Computed values

Crystal & Symmetry & Functional & Unit cell volume (hexagonal axes, 15 atoms) [Å³] \\
\hline
InKP$_2$Sn & R3m, no. 160 & r2SCAN & 428.9 \\